Computed values

Fm-3m Cu(111) on P-3m1 CaCd2P2(0001); r²SCAN+rVV10 with HSE06 band edges (remark: this method failed a lab check: a barrier's change between two metals on one substrate); electron barrier 0.874 eV; hole barrier 0.745 eV
rhombohedral MgZn2IrO6 (magnesium zinc iridium oxide) (space group R3, No. 146); HSE06; computed least direct gap 1.65 eV
FrGaH3 (space group C2/m); r²SCAN; electron density of states mass 0.64 m_e; effective density of conduction states at 300 K 1.3e+19 per cm³; distance to the next conduction band 1.10 eV; hole mass 2.6 m_e; hole density of states mass 3.3 m_e; effective density of valence states at 300 K 1.5e+20 per cm³
Sc3S4 (space group R3m); vdW-DF-cx; density 3.15 g/cm³; energy above competing phases 110 meV/atom; states at Fermi level 0.27 per eV per atom
tetragonal intermetallic CaScRh2 (space group P4/mmm, No. 123); r²SCAN; wavelength (dip in reflectance) 400 nm; reflectance (dip in reflectance) 29 %
tetragonal intermetallic YTi2CoIr (space group I4mm, No. 107); r²SCAN; bulk modulus 141 GPa
cubic intermetallic SrBi3 (space group Pm-3m, No. 221), neutral strontium monovacancy, Sr-rich; r²SCAN+rVV10; unrelaxed formation energy 3.10 eV
monoclinic NpTl2GeSe4 (space group P2/m, No. 10); HSE06; computed least direct gap 1.24 eV
monoclinic Sr3Be2O5 (strontium beryllium oxide) (space group P21/c, No. 14); r²SCAN; volume 13.9 Å³ per atom
NZP-type rubidium zirconium phosphate, erbium dopant on a zirconium site; r²SCAN with HSE06 band edges (remark: further charges may be stable); zero phonon line (electron capture at charge 0) 4.83 eV; relaxation energy (electron capture at charge 0) 1.52 eV; mean phonon energy (electron capture at charge 0) 82 meV; classical barrier to nonradiative capture (electron capture at charge 0) 1.82 eV; emission peak if radiative (electron capture at charge 0) 3.32 eV; emission width at 300 K (electron capture at charge 0) 0.87 eV
tetragonal intermetallic Nb2CrFe (space group P4/mmm, No. 123); r²SCAN; absorption of a small sphere in water (400 to 700 nm) 9.4 μm²/μm³; absorption of a small sphere in water (700 to 1350 nm) 4.4 μm²/μm³
orthorhombic intermetallic MnCuAu14 (space group Amm2, No. 38); r²SCAN; states at Fermi level with spin-orbit coupling 0.31 per eV per atom